Calculated properties

Calculations on Ca2CdBr6 in C2/m, no. 12 with HSE06+D3(BJ) yield an electron effective mass of 0.38 m_0.
Calculations on In2Ga3BN6 in Pmm2 with optB88-vdW yield an electron effective mass of 0.10 m_0.
With r²SCAN, we obtain for Sr2ScGaO5 in Cmc21, no. 36 an electron effective mass of 0.45 m_0.
Calculations on C20H28Se4 in P-1, no. 2 (same cell size and shape as C20H28S4) with r2SCAN+D3(BJ) (remark: doubtful: the cell isn't fully relaxed) yield an electron effective mass of 1.25 m_0.
With r2SCAN+rVV10, we obtain for Rb2B2P2S9 in Pmn21, no. 31 an electron effective mass of 0.98 m_0.
With r²SCAN, we obtain for RaHfF6 in R-3m, no. 166 an electron effective mass of 0.74 m_0.
Calculations on carbon disulphide in P42/mnm, no. 136 with rVV10 (remark: doubtful) yield an electron effective mass of 1.04 m_0.
With r²SCAN, we obtain for double perovskite Ba2InSbO6 an electron effective mass of 0.22 m_0.